DFT results

- NiCoCrNbO6 (R-3), (0001) surface, slab: large: the study of adsorption in HSE06+D4 (starting from r²SCAN+rVV10's structures) ΔE_ads(CO) at the HSE06-D4 level -0.93 eV